{"compound": "BaSr2MgBr8", "space_group": "P2/m", "method": "HSE06", "computed E_gap [eV]": 5.1}
{"compound": "NdNbO4", "space_group": "C2/c", "method": "GW (G0W0 from r2SCAN)", "remark": "4f levels left out", "computed E_gap [eV]": 5.8}